First-principles data

Formula & Symmetry & Case & Theory & Result & experimental value \\
\hline
wurtzite CdSe & - & (10-10) facet, top layer CdSe, then CdSe, from the bulk band edges & r²SCAN+rVV10 & surface ionization potential (IP) 6.03 eV & CdSe (wurtzite, P63mc): surface ionisation energy 6.62 eV (photothreshold) \\
Fe2Co3Ga & P-3m1, #164 & - & r²SCAN & site-resolved magnetic moment (Ga) -0.07 μB & - \\
CuMn2O4 & Imma, #74 & - & r²SCAN+U shifted to the HSE06 gap & calculated onset–gap separation (E_onset − E_gap) 0.50 eV; photon energy at which the direct absorption coefficient reaches 10 μm⁻¹ 2.56 eV; direct contribution to the absorption coefficient at 589 nm 3.6 per μm; ideal solar conversion efficiency of a 0.5 micron thick PV cell without phonon-assisted absorption 15.7 % & - \\
VB2/AlGaN2 (000-1) & - & - & r²SCAN & specific interface energy γ_i 2.25 J m-2 & - \\